First-principles data

Ba3In2O6 (I4/mmm), interstitial O, in the growth that favours it most by r2SCAN with HSE06 band edges (remark: further charges may be stable) → formation energy with Fermi level at valence band top (charge 0) 1.61 eV, formation energy with Fermi level at valence band top (charge -1) 1.88 eV, formation energy with Fermi level at valence band top (charge -2) 2.63 eV
Ta₃CaSr₄O₁₂ (Im-3m) by r2SCAN meta-GGA → electrons per atom (filled shells, Ta 5d) 2.5, band centre from the Fermi level (filled shells, Ta 5d) -7.31 eV, electrons per atom (filled shells, O 2p) 5.1, band centre from the Fermi level (filled shells, O 2p) -6.08 eV
Sn₈FeZn₇Cu₁₆S₃₂ (I-4) by r2SCAN meta-GGA (remark: the magnetic order is undecided) → largest atomic moment 3.21 μB, magnetisation 0.04 T, lead of parallel spins over the best other order -1 meV per magnetic atom
Zr2Pd3Cu4 (C2/m) by r2SCAN meta-GGA → unscreened plasma energy of free electrons 3.68 eV, least unscreened plasma energy over polarisations 3.26 eV, lowest plasmon 12.86 eV, sunlight absorbed by an opaque piece 46 %, daylight through a 10 nm film 22 %, width of hyperbolic range 0.00 eV
amorphous As19Se81 by r2SCAN meta-GGA (remark: a learned potential made the glass) → static dielectric constant 10.608
Al₂Zn₂Pr (I4/mmm) by r2SCAN meta-GGA → highest mode slope 6.3 cm-1/GPa, highest mode Gruneisen parameter 1.90, least Gruneisen parameter of modes from 50 cm-1 1.43, bulk modulus 84 GPa
Mg₆CdZn₂W₃ (Fmmm) by HSE06 hybrid DFT → density of states within about 0.4 eV of the Fermi level 0.631 states/eV per atom
CsTl2MgF5 (Immm) by r2SCAN meta-GGA → r2SCAN gap without the coupling 4.18 eV
BiAg₂KF₈ (P-1) by r2SCAN meta-GGA → energy above hull 52 meV/atom, cohesive energy 3.33 eV/atom, density 5.48 g/cm³, formation energy with spin-orbit coupling -1.960 eV/atom
Ga2NpF6 (P-3m1) by r2SCAN+rVV10 → electrons per atom (filled shells, Ga 4s) 1.6, band centre from the valence band top (filled shells, Ga 4s) -2.57 eV, electrons per atom (filled shells, Ga 4p) 0.7, band centre from the valence band top (filled shells, Ga 4p) -3.68 eV, electrons per atom (filled shells, Np 6d) 1.1, band centre from the valence band top (filled shells, Np 6d) -6.00 eV
CuRuYSi₂ (I-4m2) by r2SCAN meta-GGA → mean Bader charge (Y) 1.73 e, mean Bader charge (Ru) -1.12 e, mean Bader charge (Cu) -0.24 e, mean Bader charge (Si) -0.18 e
YWN3 (Cc) by r2SCAN meta-GGA → volume 19.9 Å³ per atom